First-principles data

r2SCAN+rVV10 predicts that HfTi3SSe7 (Cm, monoclinic) has a volume of the conventional unit cell of 540.5 Å³ and a number of atoms in the cell of 24. DFT (r2SCAN) predicts that Cu4Ga3OsTe8 (P-4) has a cell volume V of 430.1 Å³, a number of atoms in the cell of 16 and a volume per atom of 26.88 Å³. DFT (r2SCAN) gives Mg2ScRuO6 (P-1) a unit-cell volume of 218.6 Å³ and a number of formula units Z of 2. DFT (r2SCAN) gives Ti4GaSi3Se4 (P-42m, tetragonal) a unit cell volume (12 atoms) of 197.6 Å³. r2SCAN+rVV10 gives gold (Cmmm, orthorhombic) a conventional cell volume of 1198 Å³, a number of atoms in the cell of 64 and a volume per atom of 18.72 Å³. r2SCAN+D3(BJ) gives AgPdC4N4 (Cmcm, orthorhombic) a volume of the conventional unit cell of 698.5 Å³ and a number of atoms in the cell of 40. MACE-MPA-0 (machine-learned potential) gives Co4WNb (F-43m, cubic) a volume of the unit cell (Z = 4) of 296.8 Å³ and a volume per atom of 12.36 Å³. DFT (r2SCAN) predicts that Ac6P5 (C2/m) has a cell volume V (22 atoms) of 737.9 Å³.